First-principles data

Q: What does DFT (r2SCAN) give for Ag2CdSiTeS3 (Cm, #8)?
A: The mean polar LO phonon energy is 28 meV.

Task: estimate the DFT (r2SCAN) result for LiAlO2 (I41/amd).
Answer: mean polar LO phonon energy 94 meV

Q: What does DFT (r2SCAN) give for ordered Ba1.5Sr0.5MgTeO6 (R3m, #160)?
A: The mean polar LO phonon energy is 57 meV.

Task: estimate the r2SCAN+rVV10 and r2SCAN result for Bi2SeS2 (R-3m, #166).
Answer: mean polar LO phonon energy 24 meV

Task: estimate the DFT (r2SCAN) result for Ba4AgAuO6 (Cmcm, #63).
Answer: mean polar LO phonon energy 37 meV

Task: estimate the DFT (r2SCAN) result for Ruddlesden-Popper Ca4Ti3O10.
Answer: mean polar LO phonon energy 79 meV

Task: estimate the DFT (r2SCAN) result for arsenopyrite-type RuSbTe.
Answer: mean polar LO phonon energy 30 meV

Task: estimate the DFT (r2SCAN) result for TiRuAl2 (F-43m, #216).
Answer: mean polar LO phonon energy 34 meV